Simulation summary

half-Heusler LiZnP | r2SCANh | unit cell volume (Z = 4) 185.8 Å³
sodalite-type Mg4P6N12S | r²SCAN | unit cell volume (46 atoms) 569.0 Å³ | volume per atom 12.37 Å³
DyNi4P2 (P42/mnm, no. 136) | GGA-PBE | unit cell volume (14 atoms) 181.9 Å³
Ag2Se (P212121, no. 19) | r2SCAN+rVV10 | unit cell volume (12 atoms) 235.6 Å³
TaNb2VN4 (P3m1, no. 156) | PET-MAD-S 1.6 (machine-learned potential) | unit cell volume 82.67 Å³ | number of atoms in the cell 8
AgHg2InSe4 (I-42m, no. 121) | HSE | unit cell volume 461.7 Å³ | number of formula units Z 2 | volume per atom 28.86 Å³
Fe3Zn2Ge (P6/mmm) | r²SCAN | unit cell volume 89.22 Å³ | number of atoms in the cell 6
SrSnS2 (P21/c, no. 14) | r2SCAN+rVV10 | unit cell volume 416.0 Å³ | number of formula units Z 4 | volume per atom 26.00 Å³
ZrSi3O8 (P2/m, no. 10) | GGA-PBE | unit cell volume (Z = 1) 111.6 Å³ | volume per atom 9.299 Å³
ZnAl2SnN4 (Pm, no. 6) | GGA-PBEsol | unit cell volume 95.36 Å³ | number of atoms in the cell 8 | volume per atom 11.92 Å³
PbGe7 (I-42m, no. 121) | GGA-PBE | unit cell volume (Z = 2) 416.2 Å³
Cr3Ni3C2N2 (Cm, no. 8) | BEEF-vdW (remark: doubtful) | unit cell volume (Z = 2) 180.1 Å³ | volume per atom 9.004 Å³